r2SCAN predicts that Na2CuCO7S (P21/m) has a volume of the conventional unit cell (24 atoms) of 305.8 Å³.

PBEsol predicts that Zn2Pd3CdMg2 (Immm) has a volume of the conventional unit cell of 245.6 Å³ and a number of formula units Z of 2.

r2SCAN predicts that LiLu(CN2)2 (C2/m) has a volume of the conventional unit cell (16 atoms) of 197.1 Å³.

r2SCAN predicts that Zn3MgO4 (Pmc21) has a volume of the conventional unit cell of 189.0 Å³ and a number of formula units Z of 2.